Formula  Space group  Case  Theory  Median group velocity of heat-carrying phonons along the direction of lowest thermal conductivity [km s⁻¹]  Median lifetime of heat-carrying phonons along the direction of lowest thermal conductivity [ps]
potassium manganese telluride K2MnTe2  Ibam  at 300 K  r2SCAN+rVV10  1.1  15